r²SCAN with HSE06 band edges run on MgZnSeS in R3m, Li on Zn's site (remark: further charges may be stable) finished: number of singly occupied orbitals in the 0 charge state = 1, number of singly occupied orbitals in the -1 charge state = 0.00
DFT-PBEsol run on Cu2SiSTe2 in I4mm finished: calculated E_gap = 0.00 eV
r²SCAN shifted to the HSE06 gap run on Ba3SrCl4F4 in P4mm finished: threshold energy for direct absorption of 1 per micrometer = 7.56 eV, calculated absorption threshold measured from the band-gap energy = 0.80 eV, threshold energy for direct absorption of 10 per micrometer = 8.02 eV, direct absorption coefficient at 589 nm = 0.00 per μm, ideal solar conversion efficiency of a 0.5 micron thick PV cell without phonon-assisted absorption = 0.0 %
r²SCAN-L run on HfTa in Pm-3m finished: volume per atom = 20.0 Å³/atom
GW (G0W0 from r²SCAN) run on MgAlO(PO4) in P21/c finished: calculated E_gap = 8.83 eV
GFN1-xTB (tight binding) run on In2Ga3N5 in I-4m2 finished: minimum optical phonon frequency ω_min at the Γ point (imaginary modes negative) = 64.25 1/cm
r²SCAN+rVV10 run on C6H15NO2 in P-1 finished: stiffness matrix element C44 = 4.5 GPa, stiffness matrix element C55 = 6.8 GPa, stiffness matrix element C66 = 6.8 GPa, stiffness matrix element C14 = 2.0 GPa, stiffness matrix element C15 = -1.0 GPa, stiffness matrix element C16 = -0.5 GPa
DFT (r2SCAN) run on YAl(BO3)2 in P63/m finished: calculated direct band gap = 6.21 eV